Computed values

| Formula | Symmetry | System | Functional | Surface energy [J/m²] |
|---|---|---|---|---|
| Mg4Ni6Ge2AsO16 (20-3) surface | C2/m, No. 12 | - | r2SCAN | 1.1 |
| La5O2NS4 (010) surface | C2/m, No. 12 | terminated by La5O2NS4 over La5O2NS4 | r2SCAN | 0.9 |
| In2BiP (110) surface | I-42d, No. 122 | - | r2SCAN+rVV10 | 0.6 |
| MoPd2 (0001) surface | R-3m, No. 166 | 20.2 Å film | PET-OMAD-S (machine-learned potential) | 1.1 |